DFT results

Q: What does r2SCAN+rVV10 give for Ta3Te2S4 [P3m1]?
A: The bulk modulus of elasticity is 34.4 GPa.

Q: What does r2SCAN+U+rVV10 give for Co2PdBr6 [C2/c]?
A: The E_hull is 91 meV atom⁻¹ and the crystallographic density D_x is 4.79 g cm⁻³.

Q: What does HSE06 + SOC give for conduction-band electrons in Ba3In2O5Te [P4/mmm]?
A: The maximum power factor divided by relaxation time at 300 K is 1.9 ×10¹⁰ W/(m K² s), the maximum power factor divided by relaxation time at 600 K is 5.3 ×10¹⁰ W/(m K² s) and the maximum power factor divided by relaxation time at 900 K is 9.5 ×10¹⁰ W/(m K² s).

Task: estimate the HSE06 result for the point defect Al_Zn in Cd3ZnTe4 [I-42m].
Answer: donor level (+1/0) above E_v 1.70 eV and donor level (+1/0) below E_c 0.01 eV

Task: estimate the r2SCAN result for CaSmGa4 [F-43m].
Answer: crystallographic density D_x 6.44 g cm⁻³, decomposition energy ΔE_d (compound minus competing phases) 158 meV atom⁻¹ and DOS at the Fermi level 0.49 per eV per atom

Task: estimate the r2SCAN with HSE06 band edges result for the point defect Sr_Hf in monoclinic HfO2 (remark: further charges may be stable).
Answer: emission FWHM at 300 K for electron capture in charge state -1 0.75 eV

Q: What does HSE06 + SOC give for hole-type charge carriers in Y2MoO6 [C2/c]?
A: The maximum power factor divided by relaxation time at 300 K is 9.1 ×10¹⁰ W/(m K² s), the maximum power factor divided by relaxation time at 600 K is 12 ×10¹⁰ W/(m K² s) and the maximum power factor divided by relaxation time at 900 K is 15 ×10¹⁰ W/(m K² s).

Task: estimate the HSE06 result for KGaTe3 [P1].
Answer: computed band gap 2.02 eV

Task: estimate the r2SCAN result for NiSbF [Pmmn].
Answer: magnitude of the Ni spin magnetic moment with spin-orbit coupling 0.32 μ_B and total spin moment (SOC included) 0.27 μB per formula unit

Q: What does r2SCAN give for Ca2MgSi2O7 [P-42_1m]?
A: The NLO coefficient d_powder is 0.06 pm/V, the max. d_SHG (all polarizations parallel) is 0.08 pm/V and the Miller's delta is 0.011 pm/V.

Q: What does r2SCAN+rVV10 give for amorphous Si40Hf34Al26 oxide (remark: a learned potential made the glass)?
A: The dens. is 4.807 g cm⁻³, the Young modulus is 93.223 GPa, the average cation coordination number is 4.781, the average nearest-neighbor bond length is 1.867 angstrom and the formation energy per atom is -3.254 eV atom⁻¹.

Q: What does r2SCAN give for Ca8Li6AlCd [Cmmm] (fixed Ca8Zn6AlCd cell)?
A: The density of states N(E) averaged over approximately E_F ± 0.4 eV is 0.714 states/eV per atom.